r²SCAN and HSE06 gives Li2MnSnS4 (space group Pc) (remark: signs depend on the cell's orientation) a piezoelectric tensor component e31 of -0.02 C/m2, a piezoelectric tensor component e32 of 0.01 C/m2, a piezoelectric tensor component e33 of 0.00 C/m2 and a piezoelectric tensor component e35 of 0.11 C/m2.

r²SCAN predicts that La4O4S3 (space group Amm2) (remark: signs depend on the cell's orientation) has a piezoelectric tensor component e15 of 0.52 C/m2, a piezoelectric tensor component e24 of -0.12 C/m2, a piezoelectric tensor component e31 of 0.07 C/m2, a piezoelectric tensor component e32 of -0.08 C/m2 and a piezoelectric tensor component e33 of 0.00 C/m2.

r²SCAN gives TeO2 (space group C2) (remark: signs depend on the cell's orientation) a piezoelectric tensor component e14 of -0.98 C/m2, a piezoelectric tensor component e16 of -1.34 C/m2, a piezoelectric tensor component e21 of -1.16 C/m2, a piezoelectric tensor component e22 of -1.10 C/m2, a piezoelectric tensor component e23 of -1.24 C/m2 and a piezoelectric tensor component e25 of -0.89 C/m2.

r²SCAN predicts that melilite-type La2Be2GeO7 (remark: signs depend on the cell's orientation) has a piezoelectric tensor component e14 of 0.16 C/m2 and a piezoelectric tensor component e36 of 0.21 C/m2.

r²SCAN gives CdGeAsP (space group Cc) (remark: signs depend on the cell's orientation) a piezoelectric tensor component e11 of -0.07 C/m2, a piezoelectric tensor component e12 of -0.01 C/m2, a piezoelectric tensor component e13 of -0.01 C/m2, a piezoelectric tensor component e15 of -0.09 C/m2, a piezoelectric tensor component e24 of 0.10 C/m2 and a piezoelectric tensor component e26 of 0.04 C/m2.

r²SCAN predicts that CuZn2InSe4 (space group I-42m) (remark: signs depend on the cell's orientation) has a piezoelectric tensor component e14 of 0.04 C/m2 and a piezoelectric tensor component e36 of 0.09 C/m2.

r²SCAN predicts that SrPdTeO6 (space group P312) (remark: signs depend on the cell's orientation) has a piezoelectric tensor component e14 of -0.02 C/m2 and a piezoelectric tensor component e22 of -0.30 C/m2.

r²SCAN+U and HSE06 gives LaCr3(BO3)4 (space group R32) (remark: signs depend on the cell's orientation) a piezoelectric tensor component e11 of 0.77 C/m2 and a piezoelectric tensor component e14 of -0.36 C/m2.

r²SCAN+U and HSE06 predicts that Sr3Fe3NbSi2O14 (space group P321) (remark: signs depend on the cell's orientation) has a piezoelectric tensor component e11 of -0.43 C/m2 and a piezoelectric tensor component e14 of 0.01 C/m2.

r²SCAN predicts that SrLaAlO4 (space group I4mm) (remark: signs depend on the cell's orientation) has a piezoelectric tensor component e15 of 0.35 C/m2, a piezoelectric tensor component e31 of 0.16 C/m2 and a piezoelectric tensor component e33 of -1.51 C/m2.

r²SCAN+U and HSE06 predicts that KNiPO4 (space group Pna21) (remark: signs depend on the cell's orientation) has a piezoelectric tensor component e15 of -0.05 C/m2, a piezoelectric tensor component e24 of -0.03 C/m2, a piezoelectric tensor component e31 of -0.06 C/m2, a piezoelectric tensor component e32 of -0.14 C/m2 and a piezoelectric tensor component e33 of 0.33 C/m2.